First-principles data

We ran HSE06 on Sc2BiSe (Pmmn) and found that its cell volume (Z = 2) is 187.5 Å³ and its volume per atom is 23.43 Å³.
When FeAl2Mg2S6 (C2/m) is calculated with r2SCAN, the cell volume V (Z = 2) is 386.0 Å³ and the volume per atom is 17.55 Å³.
We ran PBEsol on Sn5Ge2Si3 (Imm2) and found that its unit cell volume is 548.6 Å³ and its number of formula units Z is 2.
We ran r2SCAN+rVV10 on PtTeI (Pmmn) and found that its unit-cell volume (Z = 2) is 172.7 Å³ and its volume per atom is 28.79 Å³.
When GaIn5P6 (P-4m2) is calculated with SCAN+rVV10 (remark: doubtful: the cell isn't fully relaxed), the unit cell volume (Z = 1) is 293.4 Å³.
We ran PBEsol on Sn2Rb2Cl5Br (Cmmm) and found that its unit cell volume (20 atoms) is 682.5 Å³.
When PbBa2F8 (Cm) is calculated with r2SCAN, the cell volume V (Z = 2) is 343.6 Å³ and the volume per atom is 15.62 Å³.
We ran r2SCAN on Zn2TlCsP2 (P-3m1) and found that its cell volume V is 155.1 Å³ and its number of atoms in the cell is 6.
When Al2AuPd3Mg4 (C2) is calculated with r2SCAN, the cell volume V is 353.9 Å³ and the number of atoms in the cell is 20.
We ran r2SCAN on Co4ZnSi3 (R3) and found that its conventional cell volume (hexagonal axes, 24 atoms) is 263.3 Å³ and its volume per atom is 10.97 Å³.
We ran r2SCAN+rVV10 on NaCsSe2 (Pmc2_1) and found that its cell volume V (8 atoms) is 247.4 Å³ and its volume per atom is 30.93 Å³.
When Pd2Ge (I4/mmm) is calculated with LDA, the unit cell volume is 94.68 Å³ and the number of formula units Z is 2.